Simulation summary

## rhombohedral Sc₄Hf₃Zr₂C₆N₂HF (R3̄m, rhombohedral)
r2SCAN results
unit cell volume (hexagonal axes, 114 atoms): 1387 Å³
volume per atom: 12.17 Å³

## orthorhombic KSi₃As₃ (Cmc2₁, orthorhombic)
r2SCAN+rVV10 results
unit cell volume (Z = 4): 714.8 Å³
volume per atom: 25.53 Å³

## hexagonal MoSeTe (P6₃mc, hexagonal)
PET-OMat-S+D3(BJ) (machine-learned potential) results
unit cell volume: 130.7 Å³
number of atoms in the cell: 6
volume per atom: 21.79 Å³

## orthorhombic Cs₆MgGe₈ (Fmm2, orthorhombic)
HSE06 results
unit cell volume: 6912 Å³
number of atoms in the cell: 180
volume per atom: 38.40 Å³

## L12 Pd3Sn (Pm-3m)
rev-vdW-DF2 results
unit cell volume: 64.48 Å³
number of atoms in the cell: 4
volume per atom: 16.12 Å³

## trigonal TaC (P3m1, trigonal)
PET-OMat-S (machine-learned potential) results
unit cell volume (Z = 3): 85.35 Å³

## monoclinic CuSe₂Cl (P2₁/c, monoclinic)
r2SCAN+D3(BJ)-ATM results
unit cell volume: 377.0 Å³
number of atoms in the cell: 16

## monoclinic MgZn₃O₄ (Cm, monoclinic)
SevenNet-l3i5+D3(BJ) (machine-learned potential) results
unit cell volume: 193.4 Å³
number of formula units Z: 2
volume per atom: 12.09 Å³

## monoclinic ZrTiSe₄ (P2₁/m, monoclinic)
PBE results
unit cell volume: 268.3 Å³
number of formula units Z: 2
volume per atom: 22.36 Å³

## hexagonal Ba₃Fe(CN)₃ (P6₃/m, hexagonal)
r2SCAN results
unit cell volume: 411.4 Å³
number of atoms in the cell: 20
volume per atom: 20.57 Å³

## tetragonal Y₃Cu₂Ag (P4/mmm, tetragonal)
r2SCAN+D3(BJ)+SOC results
unit cell volume: 127.8 Å³
number of formula units Z: 1

## monoclinic NiPd₃Si₄ (C2/m, monoclinic)
r2SCAN results
unit cell volume (Z = 2): 230.6 Å³

## WMo3 (P21/m)
r2SCAN results
unit cell volume: 128.9 Å³
number of formula units Z: 2

## rhombohedral ordered Sn₀.₅Ge₀.₁₂₅Si₀.₃₇₅ (R3m, rhombohedral)
PET-OMat-S (machine-learned potential) results
unit cell volume (hexagonal axes): 678.8 Å³
number of atoms in the cell: 24

## triclinic Ni₆OF₁₀ (P1̄, triclinic)
r2SCAN+U results
unit cell volume: 376.7 Å³
number of formula units Z: 2

## tetragonal In₂AlGaTe₄ (I4̄2m, tetragonal)
PBEsol results
unit cell volume: 459.5 Å³
number of formula units Z: 2

## cubic Ga₄As₃Bi (P4̄3m, cubic)
HSEsol results
unit cell volume (Z = 1): 193.6 Å³

## trigonal Cd₃Zn₃Se₅Te (P3m1, trigonal)
HSE06 results
unit cell volume: 324.2 Å³
number of atoms in the cell: 12
volume per atom: 27.02 Å³

## orthorhombic Cu₂CdGeSe₂S₂ (Fmm2, orthorhombic)
r2SCAN results
unit cell volume (32 atoms): 683.8 Å³
volume per atom: 21.37 Å³

## trigonal SrScAu₂Ga₂ (P3̄m1, trigonal)
BEEF-vdW results
unit cell volume (Z = 1): 134.9 Å³
volume per atom: 22.48 Å³

## monoclinic Sr₃ZrSe₅ (P2₁/c, monoclinic)
r2SCAN results
unit cell volume: 2300 Å³
number of atoms in the cell: 72
volume per atom: 31.95 Å³

## monoclinic C₁₈H₁₃FO₂ (P2₁, monoclinic)
r2SCAN+rVV10 results
unit cell volume: 641.2 Å³
number of atoms in the cell: 68

## L21 LuAu₂In
r2SCAN results
unit cell volume (Z = 4): 323.2 Å³

## La3AlC (Pm-3m)
HSE06 results
unit cell volume: 142.5 Å³
number of atoms in the cell: 5
volume per atom: 28.49 Å³